{"compound": "Ba3SrHf2Se8", "space_group": "C2", "method": "r2SCAN", "volume of the unit cell [Å³]": 950.1, "number of formula units Z": 2, "volume per atom [Å³]": 33.93}